PBEsol+DMFT run on NiNbO4 (No. 12), (100) face, d_slab = 11.4 Å finished: largest paramagnetic-state d-shell local moment at long times = 1.668 μB, highest instantaneous on-site magnetic moment of the d electrons = 1.785 μB
r2SCAN with HSE06 band edges run on CaGeSiO5 (C2/c), Fe on Ge's site (remark: further charges may be stable) finished: emission linewidth at 300 K for electron capture by the 0 charge state = 0.77 eV
r²SCAN run on Sr2Rh4PtSn3 (P-4m2) finished: reflectance at a wavelength of 450 nm = 48 %, reflectance at a wavelength of 550 nm = 52 %, reflectance at a wavelength of 633 nm = 54 %, reflectance at a wavelength of 650 nm = 55 %
r²SCAN run on ordered Sc0.25Ga0.25Al0.5N (No. 25) finished: formation energy from the elements = -1.37 eV atom⁻¹
r2SCAN+rVV10 run on ordered Hg0.75Cd0.25Cl2 (No. 166) finished: E_above_hull = 21 meV per atom, cohesive energy of the solid = 2.14 eV atom⁻¹, density ρ = 5.47 g cm⁻³, energy of formation including the spin-orbit interaction = -0.960 eV atom⁻¹
r²SCAN run on Ca2RhPdN (P4/mmm) finished: imaginary part of the dielectric constant due to interband transitions at 0.5 eV = 45, imaginary part of the dielectric constant due to interband transitions at 0.75 eV = 45, imaginary part of the dielectric constant due to interband transitions at 1 eV = 32, imaginary part of the dielectric constant due to interband transitions at 1.25 eV = 21, imaginary part of the dielectric constant due to interband transitions at 1.5 eV = 15, imaginary part of the dielectric constant due to interband transitions at 2 eV = 12
r²SCAN run on Rh2SnTe (P21/c) finished: (ρλ)_max (worst transport axis) = 37.1 ×10⁻¹⁶ Ω m²
HSE06+BSE run on LiN3 (No. 12) finished: binding energy of the lowest zero-momentum exciton = 2.645 eV
r2SCAN+rVV10 run on RbKSb2S4 (C2) finished: C11 = 33.2 GPa, C12 = 17.9 GPa, C13 = 15.5 GPa, C22 = 18.6 GPa, C23 = 7.1 GPa, C33 = 65.3 GPa
r2SCAN shifted to the HSE06 gap run on HfO2 (No. 12) finished: static index of refraction (electronic only) = 1.90, high-frequency dielectric constant ε_∞ = 3.59, n at 589 nm = 1.92, birefringence in the long-wavelength limit = 0.056, Δn at 589 nm = 0.059, Abbe number (ν_d) = 48; vs experiment: HfO2 (phase not stated): refractive index = 2.08 (at 600 nm, 298 K), electronic permittivity = 4 (from refractive index squared)
r2SCAN+rVV10 run on Na2Ag2HfTe4 (No. 12) finished: imaginary part of the dielectric constant due to interband transitions at 0.5 eV = 2.4, imaginary part of the dielectric constant due to interband transitions at 0.75 eV = 2.0, imaginary part of the dielectric constant due to interband transitions at 1 eV = 1.5, imaginary part of the dielectric constant due to interband transitions at 1.25 eV = 1.7, imaginary part of the dielectric constant due to interband transitions at 1.5 eV = 5.9, imaginary part of the dielectric constant due to interband transitions at 2 eV = 10
r²SCAN run on Pr2Pt2In (No. 127) finished: imaginary part of the dielectric constant due to interband transitions at 0.5 eV = 84, imaginary part of the dielectric constant due to interband transitions at 0.75 eV = 60, imaginary part of the dielectric constant due to interband transitions at 1 eV = 32, imaginary part of the dielectric constant due to interband transitions at 1.25 eV = 22, imaginary part of the dielectric constant due to interband transitions at 1.5 eV = 14, imaginary part of the dielectric constant due to interband transitions at 2 eV = 16
HSE06 run on Cu2GaBS4 (No. 82), S-on-Ga antisite defect (SGa) finished: E_CBM - E(1+/0) = 2.83 eV, E(0/1-) - E_VBM = 0.86 eV, E_CBM - E(0/1-) = 2.22 eV, E(1-/2-) - E_VBM = 1.85 eV, E_CBM - E(1-/2-) = 1.23 eV
HSE06+SOC run on CoPS (No. 61) finished: intrinsic thermopower at 900 K with a scattering rate proportional to the density of states = 851 uV/K
DD-RSH-CAM run on ZnInGaO4 (R3m), Co on Zn's site (remark: further charges may be stable) finished: ZPL position for hole capture by a center of charge 0 = 2.44 eV, relaxation energy E_rel (hole capture, initial charge 0) = 1.22 eV, mean phonon energy of the q → q + 1 hole-capture transition with q = 0 = 68 meV, lower bound on the Huang–Rhys factor S for hole capture in charge state 0 = 18.1, classical barrier for nonradiative hole capture in charge state 0 = 0.30 eV, PL peak position for radiative hole capture by the 0 charge state = 1.21 eV
r²SCAN run on CrMnFeC (No. 33), (011) face finished: surface energy σ = 2.16 J/m²
HSE06 run on LaYO2Te (No. 107), -0.8% isotropic strain within the (001) plane finished: electron band mass = 2.93 mₑ
PBEsol run on ordered Al0.25In0.75O (No. 38) finished: electron band mass = 0.19 mₑ
r²SCAN run on Ti3Cu2Au (P4mm) finished: closest Ti–Cu contact distance = 2.62 angstrom, closest Cu–Au contact distance = 2.69 angstrom, closest Ti–Au contact distance = 2.71 angstrom
r2SCAN+rVV10 run on C15H10N4 (No. 2) finished: modulus of rigidity = 4.0 GPa, modulus of elasticity in tension = 10.5 GPa, Poisson's coefficient ν = 0.33, density ρ = 1.32 g cm⁻³, bulk modulus −V(∂P/∂V) = 8.5 GPa, universal elastic anisotropy (A_U) = 11
r²SCAN run on Y3RhGe3 (No. 12) (remark: metallic, and in good metals electrons carry most of the heat) finished: ratio of bulk modulus to shear modulus = 1.62, compressional wave velocity = 5.13 km s⁻¹, transverse sound velocity = 2.98 km s⁻¹, average sound velocity = 3.31 km s⁻¹, θ_Debye = 356 K, minimum lattice thermal conductivity = 0.81 W/(m K)
r²SCAN run on CoGaSn2Te (P4/mmm) finished: orbital-resolved DOS at E_F for Te 5p (eV⁻¹ per Te atom) = 0.098
r²SCAN run on Sr4BiO(PO4)3 (P21/m) finished: Bader partial charge averaged over Sr sites = 1.68 e, Bader partial charge averaged over Bi sites = 1.99 e, Bader partial charge averaged over P sites = 3.86 e, Bader partial charge averaged over O sites = -1.56 e
r²SCAN run on CuV4S8 (No. 216) finished: imaginary part of the dielectric constant due to interband transitions at 0.5 eV = 7.4, imaginary part of the dielectric constant due to interband transitions at 0.75 eV = 15, imaginary part of the dielectric constant due to interband transitions at 1 eV = 7.6, imaginary part of the dielectric constant due to interband transitions at 1.25 eV = 15, imaginary part of the dielectric constant due to interband transitions at 1.5 eV = 12, imaginary part of the dielectric constant due to interband transitions at 2 eV = 11
LDA run on La3Rh2CdGa2 (No. 38) finished: bulk modulus = 79 GPa
GW (G0W0@r2SCAN) run on CuZnGaSe3 (Cm) finished: VBM quasiparticle weight Z = 0.70, renormalisation factor Z at the conduction-band minimum = 0.76
r²SCAN run on W2RhNi (No. 25) finished: computed band gap E_g = 0.00 eV
r²SCAN run on δ-Al(OH)3 finished: mean Al on-site force constant = 329 N/m, mean O on-site force constant = 422 N/m, mean H on-site force constant = 258 N/m
r2SCAN+rVV10 with HSE06 band edges run on Fm-3m SrSe(100) on Cm B4C(010) finished: VBO (film − the substrate) = -0.38 eV, CBO (film − the substrate) = -1.22 eV
rMS-RPBEl run on Fe2Al3 (No. 139) finished: computed band gap E_g = 0.00 eV
PBEsol run on TiRh3 (Pm-3m), Mn substituting for Ti, 1 in 8 finished: average DOS within approximately ±0.4 eV of the Fermi level = 0.887 states/eV per atom, spin polarization near E_F = 6.29 %, total spin magnetic moment of the cell = 1.424 μB, maximum site-projected spin moment = 2.593 μB
r²SCAN run on FeCo3 (No. 194) finished: volume = 11.1 Å³ per atom